DFT results

Formula, Symmetry, Case, Method, Magnetic moment [μ_B/atom]
CoNi3Si4Y2, "P-4m2, No. 115", ε_biax = +1.5% in the (100) plane, MS-PBEl, 0.07
Ti2Zn17, "R-3m, No. 166", -, DFT (r2SCAN), 0.00
Rb2AgRuF6, Fm-3m, -, DFT (r2SCAN), 0.10
ZnLa2MnO6, R-3, -, optPBE-vdW, 0.30
Be3Co2Rh2Si, "P-4m2, No. 115", -, DFT (r2SCAN), 0.00
CuTiF6, I4/mmm, -, DFT (r2SCAN), 0.12
rhombohedral SnTe, -, -, r2SCAN+rVV10, 0.00
paramontroseite O2V, -, "(010) in-plane biaxial strain of -2.4%, no out-of-plane cell relaxation", DFT (r2SCAN), 0.33